[PBEsol] Hf2ZrAg (P4/mmm): volume of the conventional unit cell = 81.62 Å³, number of atoms in the cell = 4, volume per atom = 20.41 Å³
[PET-MAD-S 1.6 (machine-learned potential)] PtPdGeSi (Pm): unit cell volume = 124.9 Å³, number of formula units Z = 2
[vdW-DF-C09] ordered Cd₀.₈Hg₀.₂S (Cm): unit cell volume = 492.2 Å³, number of atoms in the cell = 20
[r2SCAN+U] Cu₂CaO₄ (I4₁/a): unit cell volume (Z = 4) = 306.0 Å³
[PBE+D3(BJ)] AlLa₃ (Pm3̄m): unit cell volume (Z = 1) = 117.3 Å³
[LAK] YbCs₂BrCl₃ (Immm): unit-cell volume = 515.7 Å³, number of atoms in the cell = 14
[PET-MAD-S 1.6 (machine-learned potential)] MoZrN₂ (P6̄m2): unit cell volume (4 atoms) = 43.35 Å³
[PET-MAD-S 1.6 (machine-learned potential)] SnInSb (P6₃mc): unit cell volume (Z = 2) = 182.2 Å³
[HSE06] potassium dithiomolybdate (C2/c): unit-cell volume (Z = 4) = 685.2 Å³, volume per atom = 24.47 Å³
[rigid-ion Morse (force field)] SnSi2O6 (C2): cell volume = 266.7 Å³, number of formula units Z = 2
[MACE-MPA-0 (machine-learned potential)] Ag4PbSiS6 (Cm): unit cell volume (Z = 2) = 577.8 Å³
[PBE+U] hedenbergite (FeCaSi₂O₆): volume of the unit cell (40 atoms) = 470.0 Å³
[r2SCAN+rVV10] HgCs₂SiTe₄ (I4̄2m): unit cell volume = 600.0 Å³, number of formula units Z = 2
[r2SCAN] AlMnSi (P4/nmm): conventional cell volume = 71.52 Å³, number of formula units Z = 2
[r2SCAN+rVV10] SnPdFeGeS₄ (P1): cell volume V = 325.3 Å³, number of formula units Z = 2
[MACE-MPA-0 (machine-learned potential)] Pt₂Fe₅Ru (Cmmm): unit-cell volume = 212.5 Å³, number of formula units Z = 2, volume per atom = 13.28 Å³